Calculated properties

compound	space group	functional	RPA cohesive energy [eV atom⁻¹]
CuGaSnS4	I-4	the RPA on formation and cohesion (on r2SCAN's orbitals)	3.51